Simulation summary

DFT (r2SCAN) gives Ta$_{6}$NbPt [Amm2, #38] a CIELAB lightness L* of 83, an a* value of 0.00, a b* coordinate in CIELAB colour space of 5 and a C* (CIELAB color) of 5.

optB88-vdW predicts that YCu$_{5}$Sb [P4/mmm, #123] has an electronic DOS in a window of about ±0.2 eV centered on the Fermi energy of 0.509 states/eV per atom.

r2SCAN with HSE06 band edges gives N on O's site in Mg2ZnO3 [Cmc21] (site 4a at 0 0.33 0.89, in the growth that favours it most) a defect formation energy at the valence band maximum (q = +2) of 1.94 eV, a defect formation energy at the valence band maximum (q = 0) of 3.01 eV and a defect formation energy at the valence band maximum (q = -1) of 5.59 eV.

DFT (r2SCAN) predicts that CaPt3As [I4mm] has a mean Bader basin volume V$_{Bader}$ of Ca of 12.8 Å³, a mean Bader basin volume V$_{Bader}$ of Pt of 21.0 Å³ and a mean Bader basin volume V$_{Bader}$ of As of 16.1 Å³.

DFT (r2SCAN) predicts that LaRuPd2Ga4 [R-3m] has a Pd–Ga nearest-neighbor distance of 2.58 Å, a Ru–Ga nearest-neighbor distance of 2.59 Å and a La–Ga nearest-neighbor distance of 3.14 Å.

r2SCAN+rVV10 predicts that CdAs$_{2}$ [P4$_{1}$2$_{1}$2, #92] has an E$_{f}$ of -0.11 eV/atom. Measurements on CdAs2 (I4122) find a formation enthalpy of -17.6 kJ/mol, or -0.0608 eV/atom (298.15 K).

vdW-DF-cx gives Cs$_{2}$ZnGe$_{3}$S$_{8}$ [P2$_{1}$/c, #14] (remark: it relaxed far from the starting structure) a computed E$_{g}$ of 2.01 eV. As measured, Cs2ZnGe3S8 (phase not stated) has a band gap of 3.32 eV.

DFT (r2SCAN) predicts that Mn2CrSe3S [Cm] (at 600 K) (remark: metallic, and in good metals electrons carry most of the heat; the lattice part leaves out scattering by electrons, so may be too high) has a lattice thermal conductivity κ$_{L}$ in the a direction of 0.91 W m-1 K-1, a LTC along the b-axis of 1.3 W m-1 K-1 and a lattice thermal conductivity along [001] of 0.96 W m-1 K-1.

DFT (r2SCAN) gives ordered Mg$_{0.5}$Zn$_{0.5}$Sb$_{2}$ [P4$_{1}$, #76] an E$_{f}$ of -0.15 eV/atom.

DFT (r2SCAN) gives LaMg2Al10 [Fmmm] a CIELAB lightness L* of 92, an a* value of 0.00, a b* coordinate in CIELAB colour space of 1 and a C* (CIELAB color) of 1.

HSE06+BSE predicts that CS$_{14}$ [R$\bar{3}$m, #166] (external pressure of 1 GPa) has an E$_{b}$^exc of the direct-exciton ground state of 1.298 eV and a lowest dipole-allowed exciton energy of 3.051 eV.

hybrid DFT (HSE06) predicts that ordered Ge$_{0.2}$Si$_{0.8}$C [I$\bar{4}$m2, #119] (cell parameters taken from SnSi$_{4}$C$_{5}$) has a computed E$_{g}$ of 2.24 eV.